HSEsol predicts that orthorhombic Ca7Ta16PoO48 (Fmm2, orthorhombic) has a net moment of 0.00 μB per formula unit.
DFT (PBE) gives orthorhombic Fe3CoB4 (Imm2, orthorhombic) (remark: another spin order may be lower) a net moment of 4.34 μB per formula unit.
DFT-LDA predicts that monoclinic TiGeSi (C2/c, monoclinic) has a net moment of 0.00 μB per formula unit.
DFT (r2SCAN) gives cubic MgPtGe (F-43m, cubic) a net moment of 0.00 μB per formula unit.
DFT (PBEsol) gives monoclinic FeCrSiGe (P21, monoclinic) (remark: another spin order may be lower) a net moment of 1.31 μB per formula unit.
r2SCAN+rVV10 gives orthorhombic Li3BaCuSe3 (Pmma, orthorhombic) a net moment of 0.00 μB per formula unit.
DFT (r2SCAN) gives cubic MgMo2O4 (Fd-3m, cubic) a net moment of 0.00 μB per formula unit.
DFT (r2SCAN) predicts that cubic ThIr3B (Pm-3m, cubic) has a net moment of 0.00 μB per formula unit.
revTPSS gives monoclinic MoCrBi4 (C2, monoclinic) a net moment of 0.00 μB per formula unit.
DFT (r2SCAN) predicts that cubic ScMg7 (Im-3m, cubic) has a net moment of 0.00 μB per formula unit.
hybrid DFT (HSE06) gives trigonal NbZrVS6 (P3m1, trigonal) (remark: another spin order may be lower) a net moment of 1.06 μB per formula unit.
hybrid DFT (HSE06) gives rhombohedral MnRu4Ga3 (R-3m, rhombohedral) (remark: not the ground state) a net moment of 2.30 μB per formula unit.